DFT results

r2SCAN+rVV10 run on Bi2SbSr (P4/mmm, #123) finished: L* value = 90, colour parameter a* = 1, CIELAB b* (+ yellow, − blue) = 3, metric chroma C*ab = 3
r²SCAN run on PdRh (R-3m, #166) finished: L* value = 91, colour parameter a* = 0.00, CIELAB b* (+ yellow, − blue) = 3, metric chroma C*ab = 3
r²SCAN run on ScNb4S8 (P63/mmc) finished: L* value = 66, colour parameter a* = 4, CIELAB b* (+ yellow, − blue) = -1, metric chroma C*ab = 4
r²SCAN run on Ta2RuPt (C2/m) finished: L* value = 80, colour parameter a* = -1, CIELAB b* (+ yellow, − blue) = 4, metric chroma C*ab = 4
r²SCAN run on IrMoNb14 (P4/mmm, #123) finished: L* value = 83, colour parameter a* = 1, CIELAB b* (+ yellow, − blue) = 2, metric chroma C*ab = 2
r²SCAN run on AgBa2CIr (P4/mmm, #123) finished: L* value = 74, colour parameter a* = 2, CIELAB b* (+ yellow, − blue) = 6, metric chroma C*ab = 7
r²SCAN run on BaPtAl2 (R-3m) finished: L* value = 75, colour parameter a* = -3, CIELAB b* (+ yellow, − blue) = 16, metric chroma C*ab = 16
r²SCAN run on Lu2Rh2O7 (Fd-3m) finished: L* value = 52, colour parameter a* = 0.00, CIELAB b* (+ yellow, − blue) = -8, metric chroma C*ab = 8
r²SCAN run on Sc3Zn2Zr (P4/mmm, #123) finished: L* value = 76, colour parameter a* = 0.00, CIELAB b* (+ yellow, − blue) = 2, metric chroma C*ab = 2
r2SCAN+rVV10 run on Sb5Se (Imm2) finished: L* value = 92, colour parameter a* = 0.00, CIELAB b* (+ yellow, − blue) = 1, metric chroma C*ab = 1
r²SCAN run on Ni4PdPt3 (P4/mmm) finished: L* value = 85, colour parameter a* = 2, CIELAB b* (+ yellow, − blue) = 6, metric chroma C*ab = 6
r²SCAN run on BaSr2Zn3 (P4/mmm, #123) finished: L* value = 82, colour parameter a* = 1, CIELAB b* (+ yellow, − blue) = -2, metric chroma C*ab = 2